crystal	symmetry	case	functional	net magnetic moment [μB/atom]
CdZnCe	No. 194	constrained to the CeZnIn lattice	r²SCAN	0.47
Al2Ga3Y3	No. 63	-	r²SCAN	0.14
MnCs2SiO4	No. 36	-	r²SCAN+U	0.00
MnSr2O3S	No. 129	-	r²SCAN	0.00